Computed values

- K3S6TiY2 (space group C2/m, No. 12): DFT (r2SCAN) average volume per atom 24.5 Å³/atom
- Ag2InSbTe4 (space group C2, No. 5): DFT (r2SCAN) calculated E_gap 0.63 eV
- Ba2SnSb2 (space group Cmc21): r2SCAN+rVV10 average volume per atom 37.9 Å³/atom
- body-centered cubic Li(100)/tetragonal TiAl3(001) junction: r2SCAN+rVV10 ideal work of separation 2.01 J/m², shortest interfacial contact distance 2.70 Å, Φ(Li) − Φ(TiAl3) -1.15 eV
- Sc2CuO4 (space group P4/ncc): DFT-PBEsol (remark: not the ground state) shear sound speed (polycrystalline) 3.951 km/s, θD from elastic constants 590.5 K
- DyNaSe2 (space group R-3m, No. 166), T/K = 600: r2SCAN+rVV10 phonon frequency at 50% of cumulative κ_lat (grain size 100 nm) 68 1/cm, phonon frequency at 90% of cumulative κ_lat (grain size 100 nm) 139 1/cm
- Co4RuZr5 (space group P4/mmm, No. 123): r2SCAN+SOC m_orb(Ru) for M ∥ c -0.002 μ_B, Ru orbital moment for magnetization along the a axis 0.002 μ_B
- 6H-CSi, [1-100]–[11-20] shear strain: +1.5%: DFT (r2SCAN) electron effective mass m* 0.50 m_e; vs measured: unstrained CSi (6H, P63mc): electron mass = 0.69 m_e
- HfO8Zr3 (space group I-42m, No. 121): DFT (r2SCAN) temperature derivative of the valence band maximum energy at 300 K without thermal expansion 0.52 meV/K, zero-point shift ΔE_VBM without lattice expansion 346 meV, VBM renormalization at 300 K without thermal expansion 437 meV
- C (space group Fd-3m), at 600 K: DFT (r2SCAN) κ_lat 990 W m-1 K-1, κ_lat without phonon-isotope scattering 1100 W m-1 K-1, lattice thermal conductivity of a polycrystal with 100 nm grains 400 W m-1 K-1, lattice thermal diffusivity (D_lat) 210 mm²/s, CV per unit volume 4.69 MJ/(m³ K), heat-capacity-weighted anharmonic phonon linewidth as a percentage of frequency 0.082
- Zr2Ni3CuIn2 (space group P3m1): DFT (r2SCAN) volume-normalised absorption cross-section of a small spherical particle in water over 400–700 nm 11 μm²/μm³, volume-normalised absorption cross-section of a small spherical particle in water over 700–1350 nm 7.4 μm²/μm³
- RuSSe (space group Pmn21, No. 31): DFT (r2SCAN) E_above_hull 44 meV atom⁻¹, crystal binding energy relative to isolated atoms 4.50 eV atom⁻¹, mass density 6.96 g/cm^3
- In0.125Al0.875As0.375P0.625/In0.1875Al0.8125As0.1875P0.8125 interface on AlP(001): HSE06+SOC conduction band discontinuity ΔEc (positive if higher in In0.1875Al0.8125As0.1875P0.8125) 0.021 eV, valence band discontinuity ΔEv (positive if higher in In0.125Al0.875As0.375P0.625) 0.137 eV, calculated band gap of In0.125Al0.875As0.375P0.625 1.829 eV, calculated band gap of In0.1875Al0.8125As0.1875P0.8125 1.987 eV
- Sc4Mo2In3C3 (space group C2/c): DFT (r2SCAN) density of states at the Fermi energy 0.34 per eV per atom
- 2H-CuO2Sc, magnesium atom occupying a scandium lattice site, in the growth regime where the defect forms most readily: r2SCAN with HSE06 band edges (remark: further charges may be stable) defect formation enthalpy with the Fermi energy at midgap -0.66 eV
- Ca2GaGe3 (space group Fmmm, No. 69): DFT (r2SCAN) CIE 1976 lightness 73, a* -1, CIELAB b* -5, C* value in CIELAB color space 5
- C8H16Mn3N6O16 (space group P-1, No. 2): r2SCAN+U+rVV10 hole effective mass mh* at 3° to the [110] axis 4.1 m_e, hole effective mass mh* at 2° to the [1−10] axis 5.6 m_e
- C5H10ErNO8 (space group P21, No. 4): r2SCAN+rVV10 bulk modulus 43 GPa
- O3TiV (space group R3c, No. 161): r2SCAN+U mass density 4.69 g/cm^3, energy relative to competing phases 16 meV atom⁻¹
- Ba3Cu2Sn4 (space group C2/m, No. 12): DFT (r2SCAN) shortest Cu–Sn bond length 2.58 Å, shortest Ba–Cu bond length 3.60 Å, shortest Ba–Sn bond length 3.63 Å
- TiNi2Al3 (space group P4/mmm): DFT (r2SCAN) density of states at the Fermi energy 0.47 per eV per atom
- Co5Y8 (space group P21/c, No. 14): DFT (r2SCAN) density of states at the Fermi energy 0.76 per eV per atom
- orthorhombic GeSe(001) on a trigonal Ge2Sb2Te5(0001) substrate: r2SCAN+rVV10 with HSE06 band edges valence band discontinuity ΔEv (positive if higher in GeSe) -0.10 eV, conduction band discontinuity ΔEc (positive if higher in GeSe) 0.90 eV
- Ni2Ga3 on O-terminated diamond(111): DFT (r2SCAN) interfacial energy -2.91 J/m²
- HgS2Te2Zn3 (space group P3m1, No. 156): DFT-PBEsol (remark: without LO-TO splitting) highest-frequency Γ mode without LO–TO splitting 310 1/cm
- cubic B7INi3O13 boracite: r2SCAN+U energy separation to the next valence band of the same spin 0.00 eV
- BaGe2Li (space group Pnma, No. 62): HSE06+SOC undoped c-axis Seebeck coefficient at 300 K -10 μV K⁻¹, undoped c-axis Seebeck coefficient at 600 K -24 μV K⁻¹, undoped c-axis Seebeck coefficient at 900 K -29 μV K⁻¹
- YAu3 (space group Fm-3m): hybrid DFT (HSE06) calculated E_gap 0.00 eV
- CaFeO8S2 (space group C2/m, No. 12): r2SCAN+U shifted to the HSE06 gap long-wavelength refractive index 1.65, high-frequency dielectric constant 2.73, refractive index at 589 nm 1.67, double refraction at long wavelengths 0.023, 589 nm birefringence 0.024, Abbe number 61
- Ca2RhCuGa (space group Imm2), (110) surface, ending in half a plane of Ga over Ca: DFT (r2SCAN) Ga surface-atom displacement along the outward normal, referenced to the slab center -0.25 Å
- Ba4SnTe5 (space group I4): r2SCAN+rVV10 formation energy per atom -1.71 eV atom⁻¹
- Hg9Mg2PbS6Te6 (space group Cm, No. 8): DFT (r2SCAN) mass density 6.774 g/cm^3, average nearest-neighbor distance ⟨dNN⟩ 2.627 Å, lattice parameter a 7.635 Å, unit-cell edge length b 13.26 Å, c lattice constant 14.84 Å, conventional unit cell angle β 99.73 deg